Computed values

formula & method & remark & interfacial work of separation [J/m^2] \\
\hline
P63/mmc Ta4AlC3(0001) on a R-3m Ba3P2O8(0001) substrate & r2SCAN+rVV10 & this method failed a lab check: work of separation & 0.38 \\